DFT results

Crystal  Symmetry  System  Functional  Remark  Result
AgCu3Y4  #47  -  r²SCAN  metallic, and in good metals electrons carry most of the heat  B/G ratio 2.12; longitudinal speed of sound 4.38 km s⁻¹; transverse sound velocity 2.36 km s⁻¹; average acoustic velocity 2.63 km s⁻¹; Debye temperature (Θ_D) 281 K; glass limit of κ_lat 0.65 W m-1 K-1
AlB2-type YSi2(10-10)/orthorhombic Ag2SO4(111), fit 2  -  -  r2SCAN+rVV10  -  minimum interfacial distance 1.69 Å; dipole-induced potential shift at the interface -0.233 eV
(10-14)-oriented GaSnSr surface  #194  -  PBEsol  -  specific surface energy 0.62 J m⁻²
Bi2ScTiZr2  #107  -  r²SCAN  -  maximum integrated spin magnetization within an atomic sphere 1.40 μB
Al17Au3La5  #107  -  r²SCAN  -  CIE L* 81; a* value 2; b* (CIELAB color) 0.00; CIELAB chroma 2
amorphous Si0.47Zn0.36Al0.17Ox  -  -  r2SCAN+rVV10  a learned potential made the glass  density ρ 3.281 g/cm^3; E 75.204 GPa; mean cationic coordination number ⟨CN⟩ 4.124; avg. bond length 1.785 Å; formation energy -2.592 eV atom⁻¹
Ag2Sb2Sr  #129  -  r2SCAN+rVV10  -  real relative permittivity (n² − k²) at 633 nm 12; ε″(633 nm) 7.6
In3NiRu2Sc3  #189  -  r²SCAN  -  bulk elastic modulus 117 GPa
LaMnSbO6  P312  neutral Sb interstitial, 27-atom cell  r²SCAN  -  net spin magnetisation per cell 14 μB; largest single-site spin moment (m_max) 4.212 μB
Ruddlesden–Popper O7Ru2Sr3  #139  biaxially strained by -1% in the (110) plane  PBEsol+DMFT  -  largest long-lived d-shell local moment in the paramagnetic state 1.194 μB; highest instantaneous on-site magnetic moment of the d electrons 1.831 μB; mass enhancement m*/m 2.618
B2MgMn2O6  #148  -  r2SCAN+U  -  elastic constant C15 2.3 GPa
Ga3Pt4SiSr2  #21  Ge substitutional on Ga (Ge_Ga) (4-fold site), substituted fraction x = 1/9  PBEsol  -  substitutional energy 0.13 eV
BiIrS  #198  N substitutional on S (N_S)  r2SCAN with HSE06 band edges  -  (+1/0) defect level above the top of the valence band 0.57 eV; (+1/0) defect level below the bottom of the conduction band 0.83 eV; (0/-1) defect level above the top of the valence band 0.58 eV; (0/-1) defect level below the bottom of the conduction band 0.82 eV
O21P6RuTa2  #14  -  r²SCAN  -  E_coh (SOC) 5.76 eV atom⁻¹
diamond cubic Si  Fd-3m  Zn on Si's site next to interstitial Cr  r²SCAN  -  (+1/0) defect level above the top of the valence band 0.29 eV; (0/-1) defect level above the top of the valence band 0.66 eV
cubic VH2(110)/rhombohedral Ba3W2O9(01-12)  -  -  r2SCAN+rVV10  -  minimum interfacial distance 1.91 Å; dipole-induced potential shift at the interface 0.999 eV